Simulation summary

CaSn4Te5 [I4/mmm, no. 139] by r2SCAN+rVV10 => crystal density 6.00 g/cm^3, energy above the lowest-energy combination of other phases 10 meV/atom, crystal binding energy relative to isolated atoms 3.46 eV per atom
Pd6Cu2Ga [Fmmm, no. 69] by r²SCAN => unscreened plasma frequency 5.77 eV, Fermi-surface rms average of vF 6.71 ×10⁵ m/s, electrical resistivity times electron MFP 10.8 ×10⁻¹⁶ Ω m², minimum plasma frequency 5.65 eV, largest intraband plasma frequency 5.86 eV, best-axis ρλ 10.5 ×10⁻¹⁶ Ω m²
strontium magnesium tetrafluoride [P2_1, no. 4] by r²SCAN => effective mass of electrons normal to the (100) plane 0.52 m₀, electron m* (∥ b) 0.56 m₀, me* along c 0.59 m₀
SrCaSnN [Cmcm, no. 63] by r²SCAN => elastic stiffness C44 48.2 GPa, elastic stiffness C55 39.4 GPa, elastic stiffness C66 29.6 GPa
Hf2RuGa2 [P4/mbm, no. 127] by r²SCAN => per-atom electron population of the occupied Ga(4p) states 2.4, EF-referenced center of mass of the occupied Ga 4p partial DOS -2.95 eV
NpHTeI [R3m, no. 160] by r2SCAN+rVV10 => N(EF) including spin-orbit coupling 0.48 per eV per atom
Sc4Ni2InSi4 [C2/m, no. 12] by r²SCAN => R(450 nm) 45 %, R(550 nm) 48 %, R(633 nm) 52 %, R(650 nm) 52 %
Pm-3m Ti3InN(111) on P-3m1 Sb2Te(0001) by r2SCAN+rVV10 => interfacial work of separation 2.10 J/m^2, shortest nearest-neighbor distance across the interface 2.59 angstrom, ΔΦ (Ti3InN relative to Sb2Te) 0.14 eV